Calculations on WV$_2$C$_3$ [Amm2] with PET-OMat-S (machine-learned potential) yield an incompressibility of 332 GPa.
With r²SCAN shifted to the HSE06 gap, we obtain for LiGeNbO$_5$ [Pnma] a refractive index at 589 nm for light polarized along a of 1.99, a n (E ∥ b, λ = 589 nm) of 1.91 and a refractive index n$_c$ at 589 nm of 1.93.
With r2SCAN, we obtain for Ba$_8$Hf$_3$Sb$_4$O$_{24}$ [I4/mmm] an energy separation between the two highest valence bands of 0.04 eV.
Calculations on substitutional sodium on the zinc site (NaZn) in CdZn$_4$Se$_4$S [Imm2] with r²SCAN, against HSE06's band edges yield an acceptor level above the VBM of 0.38 eV and a deepest defect level measured from the nearest band edge of 0.38 eV.
With r2SCAN, we obtain for Y2PdPt [Pmc21] a principal EFG component V$_{zz}$ at the Pd site of -7.48 ×10²¹ V/m², an EFG asymmetry (Pd) of 0.44, a modulus of the palladium nuclear quadrupole coupling e²Qq/h of 119 MHz and a highest Pd NQR frequency of 34.6 MHz.
With r2SCAN, we obtain for HfZrCu [P4/nmm] a density of 9.75 g/cm^3, an E$_{compound}$ − E$_{competing}$ phases of 0 meV per atom, an energy of cohesion of 5.46 eV/atom and a DOS(E$_F$) of 0.47 per eV per atom.
With OFR2, we obtain for CaLiAs [I4/mmm] an atomic volume of 21.2 Å³ per atom.
Calculations on GeV$_2$O$_6$ [P-1] with HSE06 yield an electronic part of the relative permittivity (ε$_{el}$) of 5.14, a refractive index of 2.27, a birefringence of 0.562, a sub-bandgap reflectance of 0.150 and an electronic polarizability volume of 12.9 Å³ per formula unit.
Calculations on La$_2$ScRh$_4$Sn$_3$ [P-4m2] with r2SCAN yield an unscreened Drude plasma energy of 3.13 eV, a lowest of the three principal unscreened plasma energies of 2.45 eV, an energy of the lowest plasmon mode of 13.27 eV, a total solar absorptance of an opaque surface of 47 %, a visible light transmittance of a 10 nm film of 25 % and a spectral extent of optical hyperbolicity of 0.00 eV.
Calculations on SnGe [Pmma] with r2SCAN yield an average DOS within approximately ±0.4 eV of the Fermi level of 0.089 states/eV per atom, a Hill shear modulus of 33.27 GPa, a VRH Young's modulus of 82.71 GPa, a Poisson's ratio from the Hill-averaged bulk and shear moduli of 0.243, an empirically predicted hardness H$_V$ of 5.024 GPa and a longitudinal acoustic velocity (polycrystalline average) of 4.218 km/s.
Calculations on Ba3In(BO3)3 [R-3] with GW (G₀W₀@r²SCAN) yield a calculated band gap E$_g$ of 6.40 eV.
Calculations on AgScSe$_2$ [Ama2] with PBEsol yield a formation energy per atom of -0.89 eV/atom.
With HSE06, we obtain for PbIn$_2$CrF$_8$ [P-1] a calculated E$_g$^dir of 3.31 eV and a calculated E$_{gap}$ with SO coupling of 3.11 eV.
With WC, we obtain for TiFe2Cr [P4/mmm] a calculated band gap E$_g$ of 0.00 eV.
With r2SCAN, we obtain for Ca$_4$PdPt$_3$ [P4/mmm] a rigidity modulus of 27.3 GPa, a Young's modulus E of 73.0 GPa, a transverse contraction ratio of 0.34, a density of 8.45 g/cm^3, a B of 74.9 GPa and a universal anisotropy index A^U of 0.60.
Calculations on Mn2SiO4 [Pnma] with r²SCAN0 yield an elastic stiffness coefficient c$_{33}$ of 270 GPa, an elastic stiffness coefficient c$_{44}$ of 58.4 GPa and an elastic stiffness coefficient c$_{66}$ of 47.3 GPa.
Calculations on La$_2$NiRh$_3$Ga$_4$ [P-4m2] with r2SCAN (remark: metallic, and in good metals electrons carry most of the heat) yield a B/G ratio of 5.17, a speed of longitudinal sound waves of 4.20 km/s, a S-wave velocity V$_S$ of 1.65 km/s, an average sound velocity of 1.87 km/s, a Debye temperature θ$_D$ of 210 K and a minimal lattice thermal conductivity (k$_{min}$) of 0.60 W/mK.
Calculations on Ca$_2$NiIrSb$_2$ [Ibam] with r2SCAN yield a Ni 3d electron count per atom (filled states) of 9.0, a band center ε_3d − E$_F$ of occupied Ni states of -1.94 eV, an Ir 5d electron count per atom (filled states) of 8.4, a band center ε_5d − E$_F$ of occupied Ir states of -2.79 eV, a Sb 5s electron count per atom (filled states) of 1.7 and a band center ε_5s − E$_F$ of occupied Sb states of -10.14 eV.
Calculations on Tl$_3$TbAc$_2$Te$_6$ [C2/m] with r²SCAN+rVV10 shifted to the HSE06 gap (remark: 4f levels left out) yield a calculated E$_{onset}$ − E$_g$ of 0.96 eV, a threshold energy for direct absorption of 10 per micrometer of 2.91 eV, a direct absorption coefficient at 589 nm of 0.051 per μm and an ideal PCE at 0.5 μm absorber thickness (direct transitions only) of 8.1 %.
Calculations on SnGeSi$_2$ [I-42d] with r2SCAN yield a k²_max (thickness-shear mode) of 0.0 %, a largest thin-film piezoelectric coefficient e$_{31}$,f of 0.04 C/m2 and a highest figure of merit for piezoelectric energy harvesting of 0.01 GPa.
With PET-OMat-S (machine-learned potential), we obtain for NbPt [Pmma] a formation energy per atom of -0.63 eV/atom.
Calculations on CrO(PO$_4$) [Cc] with r²SCAN+U shifted to the HSE06 gap yield a threshold energy for direct absorption of 1 per micrometer of 3.53 eV, a calculated E$_{onset}$ − E$_g$ of 0.08 eV, a threshold energy for direct absorption of 10 per micrometer of 4.09 eV, a direct absorption coefficient at 589 nm of 0.00 per μm and an ideal PCE at 0.5 μm absorber thickness (direct transitions only) of 1.1 %.
With r²SCAN-L, we obtain for Pd$_3$Ni$_4$ [Imm2] (spins ferromagnetic) an average DOS within approximately ±0.4 eV of the Fermi level of 1.283 states/eV per atom, a spin polarization around the Fermi energy of -67.00 % and a largest on-site spin moment of 0.826 Bohr magnetons.
With SOGGA, we obtain for the (11-20) facet of Ag$_6$InAl [R-3] (3.8 Å film) (remark: doubtful: it includes the strain energy of another functional's geometry) a surface energy σ of 1.16 J/m2.